| Crystal | Space group | System | Method | Total magnetic moment per atom [μB per atom] |
|---|---|---|---|---|
| rhombohedral CrCu2SbTe4 | R-3m | (1,1) superlattice | SCAN | 0.4 |
| trigonal In2Mg2S4Se | P-3m1 | - | HSE06+D3 | 0.0 |